Task: estimate the DFT-r2SCAN result for TiMoNbIr intermetallic [F-43m].
Answer: unit cell volume 250.0 Å³ and number of formula units Z 4